Computed values

According to DFT-LDA, C3H6N8 (space group P-1) (at 1 GPa) (remark: doubtful) has an electron effective mass of 4.28 m_e. According to r²SCAN, ZnGa$_4$ (space group No. 123) has a colour CIELAB (L*) of 93, a colour CIELAB (a*) of -1, a colour CIELAB (b*) of 2 and a colour CIELAB (C*) of 2. According to r²SCAN+rVV10, chalcopyrite LiInTe$_2$ has a volume of 32.7 Å³/atom. According to HSE, AgAuSb$_4$ (space group No. 14) has a calculated band gap of 0.00 eV. At the PET-MAD-S 1.6 (machine-learned potential) level, Pt$_3$AuZn$_4$ (space group No. 123) shows a formation energy of -0.55 eV/atom. According to strained cells' stresses (r²SCAN+rVV10), CsBe$_4$P$_3$ (space group No. 123) has a longitudinal modulus, as AMSET was given it of 121 GPa. At the r²SCAN level, Ta$_4$Nb$_4$Au (space group No. 139) shows an absorption of a small sphere in water (400 to 700 nm) of 13 μm²/μm³ and an absorption of a small sphere in water (700 to 1350 nm) of 3.7 μm²/μm³. According to r²SCAN, the amorphous-SiO$_2$/mostly crystalline HfO$_2$ interface with an oxide layer of Zr and Pm in a 75:25 ratio (remark: a learned potential made the glass) has a threshold shift of -0.224 V, an added thickness of 2.626 Å and an energy per cation from its crystalline oxide of 0.169 eV. According to r²SCAN, Fe2ZrGa (space group Pmma) has a log moment slope with log volume of 1.08 and a hydrostatic bulk modulus of 125 GPa. At the r²SCAN+rVV10 level, Sr$_2$LaIr (space group No. 38) shows a reflectance (450 nm) of 50 %, a reflectance (550 nm) of 53 %, a reflectance (633 nm) of 55 % and a reflectance (650 nm) of 54 %. At the r²SCAN level, NiRh$_3$Pt$_4$ (space group No. 139) shows a states at the Fermi level per eV per atom of its element (Ni 3d) of 1.37, a states at the Fermi level per eV per atom of its element (Rh 4d) of 1.37 and a states at the Fermi level per eV per atom of its element (Pt 5d) of 0.94. According to r²SCAN+rVV10 with HSE06 band edges, the copper indium telluride (110)/cubic cadmium selenide (110) heterointerface has a valence offset (film less substrate) of 1.03 eV.